Simulation summary

Formula; Symmetry; Method; Volume of the unit cell [Å³]; Number of formula units Z; Volume per atom [Å³]
AgGa3; P63/mmc; DFT (PBEsol); 140.6; 2; 17.57